Calculated properties

- HfNiGe (P-62m): GGA-PBEsol N(E) within ~0.2 eV of EF 0.464 states/eV per atom, total energy with respect to the Pnma structure 54.32 meV/atom
- orthorhombic InSc3O (Pmmm, orthorhombic): HISS N(E) within ~0.2 eV of EF 0.399 states/eV per atom